* Ag2CdSiS4 (Pc, monoclinic): r²SCAN unit-cell volume (16 atoms) 357.1 Å³
* Dy2NF2 (P-3m1, trigonal): r2SCAN+rVV10 unit-cell volume (Z = 1) 68.25 Å³
* CdZn3S4 (Cm, monoclinic): Stillinger-Weber (force field) unit-cell volume 337.1 Å³, number of formula units Z 2
* HfZrVN3 (Imm2): PBEsol unit-cell volume 128.6 Å³, number of atoms in the cell 12
* K6MgBr6Cl2 (Fm-3m): r²SCAN unit-cell volume 2123 Å³, number of atoms in the cell 60
* CuZn3Ni36O40 (P-1, triclinic): r2SCANh unit-cell volume 725.6 Å³, number of atoms in the cell 80, volume per atom 9.070 Å³
* YZrAl4 (F-43m, cubic): SOGGA unit-cell volume 442.8 Å³, number of formula units Z 4
* In2GaAl3Sb2As4 (Cm, monoclinic): PET-OMat-S (machine-learned potential) unit-cell volume (Z = 2) 661.4 Å³
* NbMo3Ru4 (P-6m2): PBEsol unit-cell volume 116.5 Å³, number of atoms in the cell 8
* TaCrP8 (C2, monoclinic): AM05 unit-cell volume 315.6 Å³, number of atoms in the cell 20
* CoPt4Fe3 (I4/mmm, tetragonal): SOGGA (remark: not the ground state; doubtful: the cells may be in different spin or electronic states, so their differences needn't come from the stated change) unit-cell volume 208.2 Å³, number of formula units Z 2
* TlCdLaMoO6 (F-43m, cubic): PET-OMat-S (machine-learned potential) unit-cell volume (Z = 4) 574.6 Å³
* Cu4SeTe3 (P-6m2): PBEsol (remark: doubtful) unit-cell volume 151.5 Å³, number of atoms in the cell 8
* CsScSSe (R3m): SCAN+rVV10 unit-cell volume (hexagonal axes) 326.6 Å³, number of atoms in the cell 12, volume per atom 27.21 Å³
* FeAsSb (P2/m): PBEsol unit-cell volume (6 atoms) 102.8 Å³
* TiSnO4 (I4_1md, tetragonal): PET-MAD-S 1.6 (machine-learned potential) unit-cell volume (Z = 4) 270.5 Å³
* K3ScCl6 (Fm-3m, cubic): PBEsol unit-cell volume (Z = 4) 1229 Å³
* GaAlAs2 (Pmn2_1, orthorhombic): SevenNet-l3i5 (machine-learned potential) unit-cell volume 190.2 Å³, number of formula units Z 2
* HgTe (P4_2/mnm, tetragonal): PBEsol unit-cell volume (8 atoms) 294.4 Å³
* Ti2NbSi (P4_2/n, tetragonal): r²SCAN unit-cell volume 529.9 Å³, number of formula units Z 8
* LiF2 (Cmce, orthorhombic): rVV10 unit-cell volume (Z = 4) 116.3 Å³, volume per atom 9.694 Å³
* Ni (Fm-3m): LDA unit-cell volume 40.09 Å³, number of atoms in the cell 4
* Hf2ZrTaO8 (Amm2): MACE-MPA-0 (machine-learned potential) unit-cell volume (Z = 2) 269.4 Å³, volume per atom 11.23 Å³
* ZrSiC2 (Cm, monoclinic): PET-MAD-S 1.6 (machine-learned potential) unit-cell volume 411.5 Å³, number of formula units Z 8, volume per atom 12.86 Å³
* AgAlS2 (P3m1, trigonal): TPSS unit-cell volume 73.83 Å³, number of atoms in the cell 4
* NiO (Fm-3m, cubic): MACE-MPA-0 (machine-learned potential) unit-cell volume (Z = 4) 76.72 Å³
* chalcopyrite CuInS2 (I-42d, tetragonal): r2SCAN+rVV10 unit-cell volume 334.9 Å³, number of atoms in the cell 16, volume per atom 20.93 Å³
* AgPd3S4 (P2/m, monoclinic): r²SCAN unit-cell volume (Z = 2) 292.2 Å³, volume per atom 18.26 Å³
* CrPd8 (I4/mmm, tetragonal): r²SCAN (remark: not the ground state) unit-cell volume 266.6 Å³, number of atoms in the cell 18, volume per atom 14.81 Å³
* GeSi3 (P3m1, trigonal): PBEsol unit-cell volume 82.98 Å³, number of formula units Z 1
* RhCo (Imma, orthorhombic): SevenNet-l3i5 (machine-learned potential) unit-cell volume (16 atoms) 199.9 Å³
* Cu3Sn (I4/mmm, tetragonal): PET-MAD-S 1.6 (machine-learned potential) unit-cell volume 112.7 Å³, number of formula units Z 2